Simulation summary

Formula, Symmetry, Theory, Volume per atom [Å³ per atom]
Be3P2, I-42d, r2SCAN+rVV10, 13